First-principles data

PBEsol gives Fe2PtCo5Ni (Cm) an average distance d_avg from Ni to the 12 nearest atoms of 2.477 Å and an average distance d_avg from Co to the 12 nearest atoms of 2.505 Å.